Crystal, Symmetry, measured, Theory, Remark, Result
Co2V3PN, #227, -, DFT (r2SCAN), -, density 7.12 g/cm3; formation energy with respect to competing phases 21 meV/atom; cohesive energy of the solid 5.33 eV atom⁻¹; total DOS at the Fermi energy 0.33 per eV per atom
Ti9K4Sb6Te6, #166, -, r2SCAN+rVV10, -, density 5.14 g/cm3; formation energy with respect to competing phases 80 meV/atom; cohesive energy of the solid 3.95 eV atom⁻¹; total DOS at the Fermi energy 0.37 per eV per atom
Bi6VO12, R-3, -, DFT (r2SCAN), -, density 8.90 g/cm3; formation energy with respect to competing phases 102 meV/atom; cohesive energy of the solid 4.16 eV atom⁻¹; total DOS at the Fermi energy 0.44 per eV per atom
PbHfB2O6, #148, -, DFT (r2SCAN), -, density 6.80 g/cm3; formation energy with respect to competing phases -4 meV/atom; cohesive energy of the solid 6.59 eV atom⁻¹
SnAlY, #109, -, DFT (r2SCAN), -, density 5.33 g/cm3
amorphous As40Sb20Te28Se12, -, -, a learned potential, -, density 5.340 g/cm3; number density 32.314 atoms/nm³; average coordination number Z 2.815
Zn7BeTe8, F-43m, -, r2SCAN+rVV10, -, density 5.64 g/cm3; formation energy with respect to competing phases 9 meV/atom; cohesive energy of the solid 2.75 eV atom⁻¹
NiSO4 (nickelous sulfate), #63, "density 4.01 g/cm³ (orthorhombic (I), X-ray density, X-ray diffraction)", r2SCAN+U, -, density 4.00 g/cm3; formation energy with respect to competing phases -102 meV/atom
Ga3Au2Pd, #11, -, DFT (r2SCAN), -, density 11.53 g/cm3; formation energy with respect to competing phases 16 meV/atom; cohesive energy of the solid 3.58 eV atom⁻¹; total DOS at the Fermi energy 0.26 per eV per atom
amorphous Si76P24 oxide, -, -, r2SCAN+rVV10, a learned potential made the glass, density 2.350 g/cm3; Young's modulus 65.1 GPa; average cation coordination number 4.04; mean bond length 1.603 Å; energy of formation -2.78 eV atom⁻¹
L12 Pd3Ti, #221, -, DFT (r2SCAN), -, density 10.33 g/cm3; formation energy with respect to competing phases 9 meV/atom; cohesive energy of the solid 4.90 eV atom⁻¹; total DOS at the Fermi energy 0.30 per eV per atom
amorphous Zr55Hf26Si12B7, -, -, DFT (r2SCAN), a learned potential made the glass, density 8.062 g/cm3; average atomic coordination 11.81; mean bond length 3.079 Å; energy of formation -0.169 eV atom⁻¹
CaPbTi2O6, Pmc21, -, DFT-PBEsol, -, density 6.24 g/cm3; formation energy with respect to competing phases 17 meV/atom
amorphous 68.1In2O3-31.9SnO2 (mol%), -, -, r2SCAN+rVV10, a learned potential made the glass, density 6.818 g/cm3; Young's modulus 106.896 GPa; average cation coordination number 5.662; mean bond length 2.141 Å; energy of formation -1.779 eV atom⁻¹
amorphous 20.5La2O3-39.7ZrO2-16.4Al2O3-23.3HfO2 (mol%), -, -, r2SCAN+rVV10, a learned potential made the glass, density 5.98 g/cm3
OsMnSe2, #115, -, rev-vdW-DF2, -, density 8.413 g/cm3; average nearest-neighbor distance 2.454 Å; a 3.747 Å; length of lattice vector c 5.668 Å; mean distance d_avg of the 8 nearest atoms from the Os site 2.552 Å
tetragonal calcium titanium trioxide perovskite, -, "a = 5.498, c = 7.783 Å (tetragonal I4/mcm, high-temperature phase, above 1498 K transition); CaTiO3 (orthorhombic phase II, Pnma): density 4.1 g/cm³ (298 K)", DFT-PBEsol, -, density 4.071 g/cm3; average nearest-neighbor distance 2.037 Å; a 5.345 Å; length of lattice vector c 7.763 Å; smallest separation between any titanium atom and another atom 1.941 Å
Rb3SbTe4, #161, -, r2SCAN+rVV10, -, density 4.44 g/cm3; formation energy with respect to competing phases 21 meV/atom; cohesive energy of the solid 2.73 eV atom⁻¹
Ac6O5I6, #25, -, r2SCAN+rVV10, -, density 7.29 g/cm3; formation energy with respect to competing phases 12 meV/atom; cohesive energy of the solid 5.55 eV atom⁻¹
amorphous Sb20Sn10Se70, -, -, r2SCAN+rVV10, a learned potential made the glass, density 5.005 g/cm3; Young's modulus 18.7 GPa; mean bond length 2.596 Å; energy of formation -0.155 eV atom⁻¹
Ga5Mg, #189, -, DFT (r2SCAN), -, density 5.67 g/cm3; formation energy with respect to competing phases 148 meV/atom; cohesive energy of the solid 2.58 eV atom⁻¹; total DOS at the Fermi energy 0.37 per eV per atom
CuCrO4 (cupric chromate), #62, -, r2SCAN+U+rVV10, -, density 4.18 g/cm3; formation energy with respect to competing phases -26 meV/atom
As2Se3, Ia-3, As2Se3 (amorphous): density 4.62 g/cm³ (bulk glass); As2Se3 (phase not stated): cohesive energy 2.93 eV per atom (heats of formation), r2SCAN+rVV10, -, density 4.72 g/cm3; formation energy with respect to competing phases 92 meV/atom; cohesive energy of the solid 2.89 eV atom⁻¹
Ga2BiScO6, #147, -, DFT (r2SCAN), -, density 6.731 g/cm3; average nearest-neighbor distance 1.997 Å; a 5.930 Å; length of lattice vector c 11.89 Å; average distance from the Bi site to its first coordination shell 2.402 Å